Compound; Space group; System; Functional; Remark; Result
Mg2Rh; I4/mmm; -; r²SCAN; metallic, and in good metals electrons carry most of the heat; "electronic heat conductivity λe at 300 K by the Wiedemann–Franz–Lorenz law 120 W m-1 K-1; K/G 1.53; longitudinal acoustic velocity 5.20 km/s; shear wave velocity 3.08 km/s; Debye sound velocity vD 3.41 km/s; Debye temperature θD 395 K; lower limit of lattice thermal conductivity 0.96 W m-1 K-1"
cubic Ba4GeAs4; No. 218; -; r²SCAN; -; "G 22 GPa; Young's modulus E 55 GPa"
Ba2PtP2; C2/m; -; r2SCAN+rVV10; -; "lightness in the CIE L*a*b* color space 64; CIE a* 1; b* value -1; CIELAB chroma C* 1"
monoclinic AlVTe2O8; No. 14; -; r2SCAN+D3; -; formation enthalpy -1.99 eV/atom
orthorhombic VRh2Pt; No. 40; -; r2SCAN+SOC; -; electronic density of states near the Fermi level (within about 0.2 eV) 0.728 states/eV per atom
half-Heusler TiCoSb; -; -; perturbation theory (r2SCAN); -; ε_inf specified in the AMSET settings 18.4
orthorhombic Cs4Zn2SnSi; No. 38; -; SCAN; -; V/N 40.6 Å^3/atom
tetragonal ScInGa2; No. 123; -; r²SCAN; -; B0 76 GPa
LaRuSn2; Cmcm; -; r²SCAN; -; g(EF) 0.51 per eV per atom
tetragonal Sc2AgAu3; No. 99; -; r²SCAN; -; "EFG Vzz (Ag) -4.33 ×10²¹ V/m²; EFG asymmetry parameter η at the Ag site 0.00"
rhombohedral Cd3MnBr8; No. 166; -; HSE06; -; maximum magnitude of the atomic-sphere moment μ(Mn) 4.58 μB
Zn4SeTe2S; Cm; -0.8% uniaxial strain along [001]; HSE06; -; V/N 25.0 Å^3/atom
hexagonal Zr5BSn3; No. 193; neutral zirconium monovacancy (17-fold site), cell size N_atoms = 36; WC; -; electronic density of states near the Fermi level (within about 0.4 eV) 0.661 states/eV per atom
orthorhombic Ca2SnS4 (100) surface; No. 55; slab thickness = 10.6 Å; HSE06; -; surface energy γ 0.86 J/m²
orthorhombic Ti3VO8; No. 71; -1.5% (100) biaxial strain; HSE06; -; computed band gap 2.47 eV
rhombohedral In6WO12; No. 148; hydrogen interstitial; r2SCAN with HSE06 band edges; further charges may be stable; "number of unpaired electrons in the +1 charge state 0.00; number of unpaired electrons in the 0 charge state 1"